At the r2SCAN and r2SCAN+rVV10 level, monoclinic Rb3BAs2 (#15) shows a low-frequency dielectric constant of 7.8. At the r²SCAN level, orthorhombic ordered Sr0.75Ca0.25B2O4 (#32) shows a low-frequency dielectric constant of 6.7.